In0.75Si0.25O1.63 glass was studied in r²SCAN+rVV10 (remark: a learned potential made the glass), where its harmonic specific heat at 100 K equals 0.178 J g⁻¹ K⁻¹, its harmonic specific heat at 150 K equals 0.259 J g⁻¹ K⁻¹, its harmonic specific heat at 200 K equals 0.321 J g⁻¹ K⁻¹, its harmonic specific heat at 250 K equals 0.368 J g⁻¹ K⁻¹, its harmonic specific heat at 300 K equals 0.404 J g⁻¹ K⁻¹ and its harmonic specific heat at 400 K equals 0.452 J g⁻¹ K⁻¹.
Hf0.65Mg0.18Al0.17O1.74 glass was studied in r²SCAN+rVV10 (remark: a learned potential made the glass), where its harmonic specific heat at 100 K equals 0.128 J g⁻¹ K⁻¹, its harmonic specific heat at 150 K equals 0.197 J g⁻¹ K⁻¹, its harmonic specific heat at 200 K equals 0.254 J g⁻¹ K⁻¹, its harmonic specific heat at 250 K equals 0.297 J g⁻¹ K⁻¹, its harmonic specific heat at 300 K equals 0.329 J g⁻¹ K⁻¹ and its harmonic specific heat at 400 K equals 0.370 J g⁻¹ K⁻¹.
Si0.5Al0.36Ti0.14O1.82 glass was studied in r²SCAN+rVV10 (remark: a learned potential made the glass), where its harmonic specific heat at 500 K equals 0.955 J g⁻¹ K⁻¹ and its harmonic specific heat at 600 K equals 1.01 J g⁻¹ K⁻¹.
Within r²SCAN+rVV10, amorphous As32Te42Se26 (remark: a learned potential made the glass) is found to have a harmonic specific heat at 100 K of 0.195 J g⁻¹ K⁻¹, a harmonic specific heat at 150 K of 0.223 J g⁻¹ K⁻¹, a harmonic specific heat at 200 K of 0.235 J g⁻¹ K⁻¹, a harmonic specific heat at 250 K of 0.242 J g⁻¹ K⁻¹, a harmonic specific heat at 300 K of 0.245 J g⁻¹ K⁻¹ and a harmonic specific heat at 400 K of 0.249 J g⁻¹ K⁻¹.
Within r2SCAN, non-crystalline Co0.61Cr0.26Zr0.13 (remark: a learned potential made the glass) is found to have a harmonic specific heat at 100 K of 0.237 J g⁻¹ K⁻¹, a harmonic specific heat at 150 K of 0.311 J g⁻¹ K⁻¹, a harmonic specific heat at 200 K of 0.348 J g⁻¹ K⁻¹, a harmonic specific heat at 250 K of 0.367 J g⁻¹ K⁻¹, a harmonic specific heat at 300 K of 0.378 J g⁻¹ K⁻¹ and a harmonic specific heat at 400 K of 0.390 J g⁻¹ K⁻¹.
Within r²SCAN+rVV10, amorphous Hf91Zr9 oxynitride with 7% N (remark: a learned potential made the glass) is found to have a harmonic specific heat at 100 K of 0.116 J g⁻¹ K⁻¹, a harmonic specific heat at 150 K of 0.173 J g⁻¹ K⁻¹, a harmonic specific heat at 200 K of 0.217 J g⁻¹ K⁻¹, a harmonic specific heat at 250 K of 0.250 J g⁻¹ K⁻¹, a harmonic specific heat at 300 K of 0.275 J g⁻¹ K⁻¹ and a harmonic specific heat at 400 K of 0.306 J g⁻¹ K⁻¹.
S0.53Ge0.47 glass was studied in r²SCAN+rVV10 (remark: a learned potential made the glass), where its harmonic specific heat at 100 K equals 0.275 J g⁻¹ K⁻¹, its harmonic specific heat at 150 K equals 0.355 J g⁻¹ K⁻¹, its harmonic specific heat at 200 K equals 0.401 J g⁻¹ K⁻¹, its harmonic specific heat at 250 K equals 0.428 J g⁻¹ K⁻¹, its harmonic specific heat at 300 K equals 0.444 J g⁻¹ K⁻¹ and its harmonic specific heat at 400 K equals 0.462 J g⁻¹ K⁻¹.
Within r²SCAN+rVV10, amorphous Si82B18 oxynitride with 31% N (remark: a learned potential made the glass) is found to have a harmonic specific heat at 500 K of 1.00 J g⁻¹ K⁻¹ and a harmonic specific heat at 600 K of 1.08 J g⁻¹ K⁻¹.
Within r²SCAN+rVV10, amorphous Ge35Sn15Te35Se15 (remark: a learned potential made the glass) is found to have a harmonic specific heat at 100 K of 0.197 J g⁻¹ K⁻¹, a harmonic specific heat at 150 K of 0.222 J g⁻¹ K⁻¹, a harmonic specific heat at 200 K of 0.233 J g⁻¹ K⁻¹, a harmonic specific heat at 250 K of 0.239 J g⁻¹ K⁻¹, a harmonic specific heat at 300 K of 0.242 J g⁻¹ K⁻¹ and a harmonic specific heat at 400 K of 0.246 J g⁻¹ K⁻¹.
amorphous Ta42Hf39Al19 oxide was studied in r²SCAN+rVV10 (remark: a learned potential made the glass), where its harmonic specific heat at 500 K equals 0.368 J g⁻¹ K⁻¹ and its harmonic specific heat at 600 K equals 0.382 J g⁻¹ K⁻¹.
Within r2SCAN, non-crystalline Fe0.82P0.18 (remark: a learned potential made the glass; some cells are partly ordered) is found to have a harmonic specific heat at 500 K of 0.468 J g⁻¹ K⁻¹ and a harmonic specific heat at 600 K of 0.473 J g⁻¹ K⁻¹.
non-crystalline Fe0.67Zr0.2Co0.13 was studied in r2SCAN (remark: a learned potential made the glass), where its harmonic specific heat at 500 K equals 0.383 J g⁻¹ K⁻¹ and its harmonic specific heat at 600 K equals 0.386 J g⁻¹ K⁻¹.
B0.43N0.29C0.28 glass (mass density 3.231 g cm⁻³) was studied in r²SCAN+rVV10 (remark: a learned potential made the glass; the glass is under strong stress), where its harmonic specific heat at 100 K equals 0.0690 J g⁻¹ K⁻¹, its harmonic specific heat at 150 K equals 0.198 J g⁻¹ K⁻¹, its harmonic specific heat at 200 K equals 0.371 J g⁻¹ K⁻¹, its harmonic specific heat at 250 K equals 0.561 J g⁻¹ K⁻¹, its harmonic specific heat at 300 K equals 0.747 J g⁻¹ K⁻¹ and its harmonic specific heat at 400 K equals 1.07 J g⁻¹ K⁻¹.
Within r²SCAN+rVV10, Se0.49As0.28Ga0.12Ge0.11 glass (remark: a learned potential made the glass) is found to have a harmonic specific heat at 100 K of 0.222 J g⁻¹ K⁻¹, a harmonic specific heat at 150 K of 0.269 J g⁻¹ K⁻¹, a harmonic specific heat at 200 K of 0.291 J g⁻¹ K⁻¹, a harmonic specific heat at 250 K of 0.303 J g⁻¹ K⁻¹, a harmonic specific heat at 300 K of 0.311 J g⁻¹ K⁻¹ and a harmonic specific heat at 400 K of 0.318 J g⁻¹ K⁻¹.
Al0.61Hf0.39O1.7 glass was studied in r²SCAN+rVV10 (remark: a learned potential made the glass), where its harmonic specific heat at 100 K equals 0.142 J g⁻¹ K⁻¹, its harmonic specific heat at 150 K equals 0.229 J g⁻¹ K⁻¹, its harmonic specific heat at 200 K equals 0.304 J g⁻¹ K⁻¹, its harmonic specific heat at 250 K equals 0.364 J g⁻¹ K⁻¹, its harmonic specific heat at 300 K equals 0.411 J g⁻¹ K⁻¹ and its harmonic specific heat at 400 K equals 0.473 J g⁻¹ K⁻¹.
Within r²SCAN+rVV10, amorphous In90Mg10 oxide (remark: a learned potential made the glass) is found to have a harmonic specific heat at 100 K of 0.168 J g⁻¹ K⁻¹, a harmonic specific heat at 150 K of 0.246 J g⁻¹ K⁻¹, a harmonic specific heat at 200 K of 0.305 J g⁻¹ K⁻¹, a harmonic specific heat at 250 K of 0.347 J g⁻¹ K⁻¹, a harmonic specific heat at 300 K of 0.376 J g⁻¹ K⁻¹ and a harmonic specific heat at 400 K of 0.413 J g⁻¹ K⁻¹.
BCH glass (atomic ratio B:C:H = 40:55:5, mass density 2.944 g cm⁻³) was studied in r²SCAN+rVV10 (remark: a learned potential made the glass; the glass is under strong stress), where its harmonic specific heat at 100 K equals 0.0949 J g⁻¹ K⁻¹, its harmonic specific heat at 150 K equals 0.249 J g⁻¹ K⁻¹, its harmonic specific heat at 200 K equals 0.441 J g⁻¹ K⁻¹, its harmonic specific heat at 250 K equals 0.644 J g⁻¹ K⁻¹, its harmonic specific heat at 300 K equals 0.841 J g⁻¹ K⁻¹ and its harmonic specific heat at 400 K equals 1.18 J g⁻¹ K⁻¹.
Within r²SCAN+rVV10, In0.53Al0.21Zn0.16Sn0.1O1.47 glass (remark: a learned potential made the glass) is found to have a harmonic specific heat at 100 K of 0.178 J g⁻¹ K⁻¹, a harmonic specific heat at 150 K of 0.263 J g⁻¹ K⁻¹, a harmonic specific heat at 200 K of 0.330 J g⁻¹ K⁻¹, a harmonic specific heat at 250 K of 0.380 J g⁻¹ K⁻¹, a harmonic specific heat at 300 K of 0.417 J g⁻¹ K⁻¹ and a harmonic specific heat at 400 K of 0.464 J g⁻¹ K⁻¹.
Within r²SCAN+rVV10, Sn0.66Ga0.34O1.83 glass (remark: a learned potential made the glass) is found to have a harmonic specific heat at 500 K of 0.477 J g⁻¹ K⁻¹ and a harmonic specific heat at 600 K of 0.494 J g⁻¹ K⁻¹.
Within r2SCAN, non-crystalline Co0.7Hf0.18Al0.12 (remark: a learned potential made the glass) is found to have a harmonic specific heat at 500 K of 0.316 J g⁻¹ K⁻¹ and a harmonic specific heat at 600 K of 0.319 J g⁻¹ K⁻¹.
Si0.5Ba0.33Ti0.17O1.67 glass was studied in r²SCAN+rVV10 (remark: a learned potential made the glass), where its harmonic specific heat at 500 K equals 0.594 J g⁻¹ K⁻¹ and its harmonic specific heat at 600 K equals 0.623 J g⁻¹ K⁻¹.
non-crystalline Fe0.63B0.22Zr0.15 was studied in r2SCAN (remark: a learned potential made the glass), where its harmonic specific heat at 100 K equals 0.222 J g⁻¹ K⁻¹, its harmonic specific heat at 150 K equals 0.311 J g⁻¹ K⁻¹, its harmonic specific heat at 200 K equals 0.364 J g⁻¹ K⁻¹, its harmonic specific heat at 250 K equals 0.398 J g⁻¹ K⁻¹, its harmonic specific heat at 300 K equals 0.420 J g⁻¹ K⁻¹ and its harmonic specific heat at 400 K equals 0.445 J g⁻¹ K⁻¹.
Se0.58Ge0.35Ga0.07 glass was studied in r²SCAN+rVV10 (remark: a learned potential made the glass), where its harmonic specific heat at 100 K equals 0.224 J g⁻¹ K⁻¹, its harmonic specific heat at 150 K equals 0.270 J g⁻¹ K⁻¹, its harmonic specific heat at 200 K equals 0.292 J g⁻¹ K⁻¹, its harmonic specific heat at 250 K equals 0.304 J g⁻¹ K⁻¹, its harmonic specific heat at 300 K equals 0.311 J g⁻¹ K⁻¹ and its harmonic specific heat at 400 K equals 0.318 J g⁻¹ K⁻¹.
Within r²SCAN+rVV10, amorphous Sb19As12Te38Se31 (remark: a learned potential made the glass) is found to have a harmonic specific heat at 100 K of 0.188 J g⁻¹ K⁻¹, a harmonic specific heat at 150 K of 0.212 J g⁻¹ K⁻¹, a harmonic specific heat at 200 K of 0.222 J g⁻¹ K⁻¹, a harmonic specific heat at 250 K of 0.227 J g⁻¹ K⁻¹, a harmonic specific heat at 300 K of 0.230 J g⁻¹ K⁻¹ and a harmonic specific heat at 400 K of 0.233 J g⁻¹ K⁻¹.
Within r²SCAN+rVV10, amorphous As46Ge21Se33 (remark: a learned potential made the glass) is found to have a harmonic specific heat at 100 K of 0.218 J g⁻¹ K⁻¹, a harmonic specific heat at 150 K of 0.267 J g⁻¹ K⁻¹, a harmonic specific heat at 200 K of 0.291 J g⁻¹ K⁻¹, a harmonic specific heat at 250 K of 0.303 J g⁻¹ K⁻¹, a harmonic specific heat at 300 K of 0.311 J g⁻¹ K⁻¹ and a harmonic specific heat at 400 K of 0.319 J g⁻¹ K⁻¹.
Within r2SCAN, non-crystalline Fe0.69Si0.17B0.14 (remark: a learned potential made the glass) is found to have a harmonic specific heat at 500 K of 0.525 J g⁻¹ K⁻¹ and a harmonic specific heat at 600 K of 0.534 J g⁻¹ K⁻¹.
Within r²SCAN+rVV10, Zr0.58La0.25Hf0.17O1.88 glass (remark: a learned potential made the glass) is found to have a harmonic specific heat at 100 K of 0.161 J g⁻¹ K⁻¹, a harmonic specific heat at 150 K of 0.242 J g⁻¹ K⁻¹, a harmonic specific heat at 200 K of 0.303 J g⁻¹ K⁻¹, a harmonic specific heat at 250 K of 0.347 J g⁻¹ K⁻¹, a harmonic specific heat at 300 K of 0.379 J g⁻¹ K⁻¹ and a harmonic specific heat at 400 K of 0.417 J g⁻¹ K⁻¹.
silicon oxynitride glass (SiON0.667) was studied in r²SCAN+rVV10 (remark: a learned potential made the glass), where its harmonic specific heat at 100 K equals 0.204 J g⁻¹ K⁻¹, its harmonic specific heat at 150 K equals 0.356 J g⁻¹ K⁻¹, its harmonic specific heat at 200 K equals 0.491 J g⁻¹ K⁻¹, its harmonic specific heat at 250 K equals 0.609 J g⁻¹ K⁻¹, its harmonic specific heat at 300 K equals 0.708 J g⁻¹ K⁻¹ and its harmonic specific heat at 400 K equals 0.860 J g⁻¹ K⁻¹.
Within r²SCAN+rVV10, lanthanum hafnium barium oxynitride glass (La0.49Hf0.26Ba0.25O1.229N0.184) (remark: a learned potential made the glass) is found to have a harmonic specific heat at 500 K of 0.328 J g⁻¹ K⁻¹ and a harmonic specific heat at 600 K of 0.335 J g⁻¹ K⁻¹.
Si0.62Zr0.23B0.15O1.93 glass was studied in r²SCAN+rVV10 (remark: a learned potential made the glass; the cells have voids), where its harmonic specific heat at 500 K equals 0.820 J g⁻¹ K⁻¹ and its harmonic specific heat at 600 K equals 0.870 J g⁻¹ K⁻¹.
Within r²SCAN+rVV10, Zn0.31Mg0.3In0.29Ga0.1O1.2 glass (remark: a learned potential made the glass) is found to have a harmonic specific heat at 500 K of 0.571 J g⁻¹ K⁻¹ and a harmonic specific heat at 600 K of 0.588 J g⁻¹ K⁻¹.
Within r²SCAN+rVV10, hafnium zirconium oxynitride glass (Hf0.8Zr0.2O0.8N0.8) (remark: a learned potential made the glass) is found to have a harmonic specific heat at 500 K of 0.313 J g⁻¹ K⁻¹ and a harmonic specific heat at 600 K of 0.323 J g⁻¹ K⁻¹.